Computed values

| Compound | Space group | Case | Functional | Result |
|---|---|---|---|---|
| Mn$_{2}$Li$_{5}$P$_{3}$O$_{6}$ | #3 | - | DFT-HSE06 | largest atomic moment 4.20 μB; magnetisation 0.00 T; lead of parallel spins over the best other order -337 meV per magnetic atom |
| Ba$_{3}$Ge$_{2}$Si$_{2}$ | #71 | - | DFT-r2SCAN | formation energy -0.58 eV per atom |
| Rb$_{2}$Sr$_{2}$GeNb$_{2}$O$_{10}$ | #123 | - | DFT-r2SCAN | calculated least direct gap 2.13 eV |
| La$_{2}$Ni$_{3}$PdGa$_{4}$ intermetallic | #115 | - | DFT-r2SCAN | absorption of a small sphere in water (400 to 700 nm) 21 μm²/μm³; absorption of a small sphere in water (700 to 1350 nm) 5.8 μm²/μm³ |
| sodium cerium copper fluoride Na$_{2}$CeCuF$_{8}$ | #2 | - | DFT-r2SCAN | energy above hull 36 meV/atom; cohesive energy 4.54 eV/atom; density 4.15 g/cm³ |
| Ti$_{6}$Nb$_{5}$Au intermetallic | #71 | - | DFT-r2SCAN | resistivity times mean free path along worst axis 14.3 ×10⁻¹⁶ Ω m² |
| sodium cobalt aluminum oxide Na$_{2}$CoAlO$_{4}$ | #74 | (110) surface plane, nonmagnetic calculation | DFT-r2SCAN | surface energy 0.94 J/m² |
| C$_{3}$H$_{5}$N$_{9}$ | #2 | (001) biaxial strain, ε = -1.5% | rVV10 | energy relative to the unstrained cell 0.771 meV/atom; mean in-plane stress, positive in tension -0.793 GPa |
| TiGe$_{2}$O$_{6}$ | #15 | substitutional Al impurity at the Ge site (Al$_\text{Ge}$) | r2SCAN with HSE06 band edges | transition level above valence band (0/-1) 1.62 eV; transition level below conduction band (0/-1) 3.50 eV |
| Ni$_{3}$Rh$_{8}$ intermetallic | #12 | - | DFT-r2SCAN | net magnetic moment 0.00 μB per atom |
| rubidium gadolinium scandium oxide Rb$_{3}$GdSc$_{2}$O$_{6}$ | #182 | - | PBEsol, at the ground state's structure | estimated depth of Ce³⁺'s 5d level below the conduction band 0.37 eV |
| Rb$_{3}$Au$_{3}$Zn$_{4}$ intermetallic | #164 | (10$\bar{1}$2) surface plane | DFT-r2SCAN | surface energy 0.49 J/m² |